{"compound": "Ir₂NiAu₂", "space_group": "No. 166", "method": "optB88-vdW", "remark": "doubtful: it includes the strain energy of another functional's geometry", "E_form [eV per atom]": 0.20}
{"compound": "europium", "space_group": "No. 229", "method": "PBE0", "K_0 [GPa]": 13, "lab value": "Eu (bcc, Im-3m): bulk modulus 8.3 GPa (300 K)"}